Calculated properties

[PBEsol with the coupling to phonons] InSnBi (R3m, No. 160): Sommerfeld coefficient = 8.54 mJ/(mol K²)